Task: estimate the r2SCAN result for V$_5$MoSb$_2$ (space group #115).
Answer: ΔH$_f$ -0.25 eV/atom

Q: What does r2SCAN give for LiLa4AuO8 (space group Cmmm)?
A: The ΔH$_f$ is -2.98 eV/atom.